First-principles data

With LDA+U, we obtain for Sn2MgO3 in P3m1 a unit cell volume of 92.46 Å³ and a number of formula units Z of 1.
Calculations on Ta2WMoP4 in P3m1 with DFT-PBEsol yield a unit cell volume (8 atoms) of 118.9 Å³ and a volume per atom of 14.86 Å³.
Calculations on AlGaLi2Se4 in I-42m with PBEsol+D3(BJ) yield a unit cell volume of 353.2 Å³ and a number of atoms in the cell of 16.
Calculations on CdPt5Co4 in P4/mmm with PET-OMat-S (machine-learned potential) yield a unit cell volume of 142.6 Å³ and a number of atoms in the cell of 10.
Calculations on Cu5W in R-3c with DFT (r2SCAN) yield a unit cell volume (hexagonal axes) of 445.0 Å³, a number of atoms in the cell of 36 and a volume per atom of 12.36 Å³.
Calculations on Co4TbB in P6/mmm with DFT-PBE yield a unit cell volume of 148.4 Å³ and a number of atoms in the cell of 12.
With DFT-PBEsol, we obtain for ZnCa3S4 in Pm-3m a unit cell volume (Z = 1) of 168.1 Å³.
With DFT (r2SCAN), we obtain for PdAs2 in Pnnm a unit cell volume (6 atoms) of 113.1 Å³.
Calculations on Zn2AgHf in Fm-3m with DFT (LDA) yield a unit cell volume of 243.0 Å³ and a number of formula units Z of 4.
Calculations on La2W3Mo2N9 in P4/mmm with DFT (r2SCAN) yield a unit cell volume (16 atoms) of 197.0 Å³.
Calculations on W5Nb3 in Im-3m with r²SCAN+D3(BJ)-ATM yield a unit cell volume of 263.0 Å³ and a number of formula units Z of 2.
Calculations on Nb2O3Se in P3m1 with PBE+D3(BJ) yield a unit cell volume (Z = 1) of 84.91 Å³.
Calculations on InGaAl4N2As4 in C2/m with DFT-PBEsol yield a unit cell volume of 365.9 Å³, a number of formula units Z of 2 and a volume per atom of 15.25 Å³.
With DFT-PBE, we obtain for ZrAl2SrO6 in P4/mmm a unit cell volume (10 atoms) of 102.9 Å³.
Calculations on fcc Pb with EAM (force field) yield a unit cell volume (4 atoms) of 121.2 Å³.
With optPBE-vdW, we obtain for NCl in P-1 a unit cell volume (Z = 2) of 98.78 Å³.